Simulation summary

PbCdUO6 [Cmmm] by HSEsol -> theoretical energy band gap 1.59 eV
wolframite indium tantalate [P2/c, no. 13] by vdW-DF-cx -> theoretical energy band gap 3.65 eV
SrCuP [P6_3/mmc, no. 194] by DFT-HSE06 -> theoretical energy band gap 0.35 eV
TiSn2SSe5 [P3m1] by r²SCAN+rVV10 -> theoretical energy band gap 0.53 eV
LiLaS2 [P-3m1], on the lattice of LiYS2 by WC -> theoretical energy band gap 1.37 eV
YRuGaSb3 [Cmce, no. 64] by r²SCAN+rVV10 -> theoretical energy band gap 0.00 eV
KLi2TiCl6 [P-1, no. 2] by DFT-HSE06 -> theoretical energy band gap 2.72 eV
RbCN [Pmmn, no. 59], keeping the KCN lattice by DFT-PBEsol -> theoretical energy band gap 4.60 eV